Computed values

RbLuF4 (space group Cmcm)
functional: DFT (r2SCAN)
cell volume V (24 atoms): 470.4 Å³

Ba3ScAlO6 (space group I4mm)
functional: rigid-ion Morse (force field)
volume of the unit cell: 350.8 Å³
number of atoms in the cell: 22

Sc4Pt3In (space group R-3m)
functional: DFT (r2SCAN)
cell volume V (hexagonal axes): 450.7 Å³
number of atoms in the cell: 24

Ba2AuCuP2 (space group P-6m2)
functional: DFT (r2SCAN)
volume of the conventional unit cell: 148.1 Å³
number of formula units Z: 1

Li2ZnAl (space group F-43m)
functional: r2SCAN+rVV10
unit cell volume (16 atoms): 233.6 Å³
volume per atom: 14.60 Å³

Ta4Se3S5 (space group Cm)
functional: HSE06+D3(BJ)
unit cell volume: 451.5 Å³
number of formula units Z: 2

Sm2DyAu3Sb4 (space group I-42d)
functional: DFT (r2SCAN)
cell volume V (40 atoms): 988.0 Å³
volume per atom: 24.70 Å³

Ta3Ge4Si2 (space group C2)
functional: SevenNet-l3i5 (machine-learned potential)
cell volume V: 286.0 Å³
number of atoms in the cell: 18